BaMgAlSn2 (I-4m2), +0.75% shear strain between [001] and [100] / PBEsol / lowest optical-branch frequency at the BZ center (negative for an imaginary mode) 47.12 cm-1